Calculated properties

Q: What does r2SCAN give for the Hf/AlGaSb2(110) metal-semiconductor junction?
A: The energy per unit interface area is 0.202 J/m^2.

Task: estimate the r2SCAN result for the TiRu/GaAs(110) metal-semiconductor junction.
Answer: energy per unit interface area 1.13 J/m^2

Q: What does r2SCAN give for Zr2Si on Ge(001)?
A: The energy per unit interface area is 0.374 J/m^2.

Task: estimate the r2SCAN result for the C49-TiSi2/Si(111) metal-semiconductor junction.
Answer: energy per unit interface area 1.38 J/m^2

Task: estimate the r2SCAN result for VNi3 on diamond(001).
Answer: energy per unit interface area 3.06 J/m^2

Q: What does r2SCAN give for the Pb/InGaAs2(001) metal-semiconductor junction?
A: The energy per unit interface area is 0.484 J/m^2.

Task: estimate the r2SCAN result for the GdSi/diamond(100) metal-semiconductor junction.
Answer: energy per unit interface area 3.94 J/m^2

Q: What does r2SCAN give for the LaZn/4H-SiC(000-1) metal-semiconductor junction?
A: The energy per unit interface area is 1.54 J/m^2.

Q: What does r2SCAN give for the HfOs/N-terminated diamond(100) metal-semiconductor junction?
A: The energy per unit interface area is 1.90 J/m^2.

Task: estimate the r2SCAN result for RhGe on 4H-SiC(000-1).
Answer: energy per unit interface area 1.53 J/m^2

Task: estimate the r2SCAN result for the Gd/AlAs(001) metal-semiconductor junction.
Answer: energy per unit interface area -2.81 J/m^2

Q: What does r2SCAN give for the CoGa/InAlAs2(110) metal-semiconductor junction?
A: The energy per unit interface area is 1.04 J/m^2.